Simulation summary

## glassy Ta0.54Mg0.37Hf0.09O1.9
r2SCAN+rVV10 results
remark: a learned potential made the glass
phonon entropy Sph (T = 300 K): 2.32 k_B per atom
zero-point energy (ZPE): 71.5 meV/atom

## L12 VPt3, (311) face, 3.5 Å thick film
PBEsol+DMFT results
electronic specific heat coefficient: 34.112 mJ/(mol K²)

## Ti3Ir2Pt (space group Cmmm)
DFT-r2SCAN results
energy above the convex hull: 38 meV/atom
E_coh: 6.60 eV/atom
N(EF): 0.79 per eV per atom
bare Sommerfeld coefficient: 11.22 mJ/(mol K²)
volumetric mass density: 13.32 g cm⁻³
formation energy E_f calculated with spin–orbit coupling (SOC): -0.927 eV/atom

## HfMoS4 (space group R3m)
PBEsol+DMFT results
electronic specific heat coefficient: 2.400 mJ/(mol K²)

## CrMoPAs3 (space group Cm), using the WMoPAs3 cell parameters
PBEsol+DMFT results
electronic specific heat coefficient: 9.954 mJ/(mol K²)

## Ca3ZnO (space group Imma)
r2SCAN, harmonic results
upper-to-lower edge frequency ratio of the lowest phonon band gap (r2SCAN, 1 if no gap): 1
r2SCAN ZPE: 32.8 meV/atom
S_vib(298 K, r2SCAN): 167.0 J/(mol K)
volumetric heat capacity at 298 K in the harmonic approximation (r2SCAN): 1.742 MJ/(m³·K)

## MoNi4 (space group C2/m)
PBEsol+DMFT results
electronic specific heat coefficient: 63.10 mJ/(mol K²)

## L12 TiCo3 (space group Pm-3m), +1.5% uniaxial strain along [111], other dimensions held
PBEsol+DMFT results
electronic specific heat coefficient: 23.420 mJ/(mol K²)

## NaPtIr2O6 (space group Cmmm)
PBEsol, harmonic, at constant volume results
harmonic Cv(298 K) from PBEsol: 186 J/(mol K)

## Sr16ZrGe15O48 (space group Fm-3m)
r2SCAN, harmonic results
upper-to-lower edge frequency ratio of the lowest phonon band gap (r2SCAN, 1 if no gap): 1.05
r2SCAN ZPE: 61.5 meV/atom
S_vib(298 K, r2SCAN): 1624 J/(mol K)

## CaScCr2O8 (space group I-4m2)
r2SCAN+U results
energy above the convex hull: 75 meV/atom
N(EF): 0.15 per eV per atom
bare Sommerfeld coefficient: 4.1 mJ/(mol K²)
volumetric mass density: 3.54 g cm⁻³

## MgAg8Sn2 (space group Immm)
DFT-r2SCAN results
energy above the convex hull: 58 meV/atom
E_coh: 2.82 eV/atom
N(EF): 0.31 per eV per atom
bare Sommerfeld coefficient: 8.1 mJ/(mol K²)
volumetric mass density: 8.79 g cm⁻³
formation energy E_f calculated with spin–orbit coupling (SOC): 0.012 eV/atom